First-principles data

formula & symmetry & functional & result \\
\hline
trigonal Nb2 S1 Se1 Te2 & P3m1 & rVV10 & unit cell volume (12 atoms) 299.4 Å³ \\
monoclinic barium disulfide (BaS$_2$) & C2/c & DFT (PBE) & unit cell volume 361.9 Å³; number of formula units Z 4 \\
UPd2Al2 & P4/nmm & DFT (r2SCAN) & volume of the unit cell (Z = 2) 187.5 Å³ \\
triclinic C$_8$H$_6$IN & P$\bar{1}$ & rVV10 & conventional cell volume 379.3 Å³; number of formula units Z 2; volume per atom 11.85 Å³ \\
rhombohedral Ni1 Pd1 Sr2 & R3m & r²SCAN+rVV10 & unit cell volume (hexagonal axes, 12 atoms) 366.7 Å³; volume per atom 30.56 Å³ \\
Ca3LaCu & Cmcm & DFT (r2SCAN) & unit cell volume (20 atoms) 723.2 Å³ \\
monoclinic Hg7 S2 Te5 & Cm & DFT (LDA) & volume of the conventional unit cell (28 atoms) 862.9 Å³ \\
monoclinic Lu1 O4 Rb1 Ti1 & P2$_1$/m & DFT (PBE) & unit cell volume 203.1 Å³; number of formula units Z 2 \\
rhombohedral As1 Br1 Se1 & R3m & DFT (LDA) & unit cell volume (hexagonal axes, 9 atoms) 220.6 Å³; volume per atom 24.51 Å³ \\
cubic As1 Cs1 Na2 & Fm$\bar{3}$m & PET-OMat-S (machine-learned potential) & unit cell volume 474.9 Å³; number of formula units Z 4; volume per atom 29.68 Å³ \\
InBr & Pm-3m & DFT (PBE) & unit cell volume 63.86 Å³; number of atoms in the cell 2; volume per atom 31.93 Å³ \\
tetragonal Ag2 Hg1 Pb1 Te4 & I$\bar{4}$2m & PET-OMat-S (machine-learned potential) & cell volume (16 atoms) 573.8 Å³ \\
YPdAl2 & Cmcm & r²SCAN+SOC & unit cell volume 304.3 Å³; number of atoms in the cell 16; volume per atom 19.02 Å³ \\
hexagonal Au1 Bi1 La1 & P6$_3$/mmc & r²SCAN+rVV10 & volume of the unit cell 337.1 Å³; number of formula units Z 4 \\
θ-Al$_2$Cu & - & DFT (PBEsol) & unit-cell volume 173.7 Å³; number of atoms in the cell 12; volume per atom 14.48 Å³ \\
PbAlO(BO3) & Pnma & DFT (PBEsol) & conventional cell volume (Z = 4) 323.4 Å³ \\